crystal & space group & method & result \\
\hline
intermetallic Sc4CoGa & C2/c & DFT-r2SCAN & distance to the convex hull 82 meV/atom; cohesive energy 4.26 eV/atom; density of states at the Fermi energy 0.77 per eV per atom; bare electronic specific heat coefficient γ 10.92 mJ/(mol K²); density 4.18 g/cm^3 \\
Ni3Zn2Al8 & Cmmm & DFT-r2SCAN & distance to the convex hull 60 meV/atom; cohesive energy 3.83 eV/atom; density of states at the Fermi energy 0.29 per eV per atom; bare electronic specific heat coefficient γ 9.0 mJ/(mol K²); density 4.49 g/cm^3 \\
Gd2TcGa6 & Fm-3m & DFT-r2SCAN & distance to the convex hull 17 meV/atom; cohesive energy 4.05 eV/atom; density of states at the Fermi energy 0.35 per eV per atom; bare electronic specific heat coefficient γ 7.29 mJ/(mol K²); density 8.13 g/cm^3 \\
SrPdSb2 & Cmcm & r2SCAN+rVV10 & distance to the convex hull 18 meV/atom; cohesive energy 3.81 eV/atom; density of states at the Fermi energy 0.36 per eV per atom; bare electronic specific heat coefficient γ 3.36 mJ/(mol K²); density 6.83 g/cm^3; energy of formation including the spin-orbit interaction -0.808 eV/atom \\
intermetallic SrAu2Al3 & C2/m & DFT-r2SCAN & distance to the convex hull 75 meV/atom; cohesive energy 3.79 eV/atom; density of states at the Fermi energy 0.43 per eV per atom; bare electronic specific heat coefficient γ 6.12 mJ/(mol K²); density 7.28 g/cm^3; energy of formation including the spin-orbit interaction -0.592 eV/atom \\
intermetallic BaSrBi & F-43m & r2SCAN+rVV10 & distance to the convex hull 118 meV/atom; cohesive energy 3.14 eV/atom; density of states at the Fermi energy 0.55 per eV per atom; bare electronic specific heat coefficient γ 3.87 mJ/(mol K²); density 5.35 g/cm^3; energy of formation including the spin-orbit interaction -0.885 eV/atom \\
intermetallic SrIrZnGa & R3m & DFT-r2SCAN & distance to the convex hull 41 meV/atom; cohesive energy 3.79 eV/atom; density of states at the Fermi energy 0.44 per eV per atom; bare electronic specific heat coefficient γ 4.12 mJ/(mol K²); density 7.72 g/cm^3; energy of formation including the spin-orbit interaction -0.473 eV/atom \\
Mg5Ag4In & P4/mmm & DFT-r2SCAN & distance to the convex hull 3 meV/atom; cohesive energy 2.44 eV/atom; density of states at the Fermi energy 0.29 per eV per atom; bare electronic specific heat coefficient γ 6.8 mJ/(mol K²); density 5.85 g/cm^3 \\